First-principles data

According to DFT (r2SCAN), KScSeS (R3m) (at 600 K) has a phonon frequency below which 50% of the heat is carried for a grain size of 100 nm of 82 cm⁻¹ and a phonon frequency below which 90% of the heat is carried for a grain size of 100 nm of 180 cm⁻¹.
At the r²SCAN+rVV10 level, ordered Mg0.5Cd0.5Te (P3m1) (temp. 300 K) shows a phonon frequency below which 50% of the heat is carried for a grain size of 100 nm of 42 cm⁻¹ and a phonon frequency below which 90% of the heat is carried for a grain size of 100 nm of 78 cm⁻¹.
According to DFT (r2SCAN), YIn(BO3)2 (R-3) (at 300 K) has a phonon frequency below which 50% of the heat is carried for a grain size of 100 nm of 102 cm⁻¹ and a phonon frequency below which 90% of the heat is carried for a grain size of 100 nm of 199 cm⁻¹.
According to DFT (r2SCAN), FeSeS (P21/c) (at 600 K) has a phonon frequency below which 50% of the heat is carried for a grain size of 100 nm of 123 cm⁻¹ and a phonon frequency below which 90% of the heat is carried for a grain size of 100 nm of 236 cm⁻¹.
According to DFT (r2SCAN), HfH2S (R3m) (temp. 600 K) has a phonon frequency below which 50% of the heat is carried for a grain size of 100 nm of 105 cm⁻¹ and a phonon frequency below which 90% of the heat is carried for a grain size of 100 nm of 184 cm⁻¹.
At the r²SCAN+U level, Sr3Mn2O7 (I4/mmm) (at 600 K) shows a phonon frequency below which 50% of the heat is carried for a grain size of 100 nm of 107 cm⁻¹ and a phonon frequency below which 90% of the heat is carried for a grain size of 100 nm of 387 cm⁻¹.
At the DFT (r2SCAN) level, CsRb3Mg2Pb2 (Pm) (at 300 K) shows a phonon frequency below which 50% of the heat is carried for a grain size of 100 nm of 24 cm⁻¹ and a phonon frequency below which 90% of the heat is carried for a grain size of 100 nm of 123 cm⁻¹.
At the DFT (r2SCAN) level, rubidium bismuth oxide (Rb3BiO3) (P2_13) (temp. 300 K) shows a phonon frequency below which 50% of the heat is carried for a grain size of 100 nm of 23 cm⁻¹ and a phonon frequency below which 90% of the heat is carried for a grain size of 100 nm of 73 cm⁻¹.